DFT results

1. intermetallic La₃RhAl in C2/m: DFT (r2SCAN) states at the Fermi level 0.77 per eV per atom
2. intermetallic ZrCu₄Al in P6/mmm: DFT (r2SCAN) states at the Fermi level 0.62 per eV per atom